Computed values

r²SCAN gives Ga2Cu4LaCa2 (C2/m) an elastic stiffness C44 of 42.8 GPa, an elastic stiffness C55 of 25.5 GPa, an elastic stiffness C66 of 24.8 GPa, an elastic stiffness C15 of -3.5 GPa, an elastic stiffness C25 of 2.6 GPa and an elastic stiffness C35 of 7.5 GPa.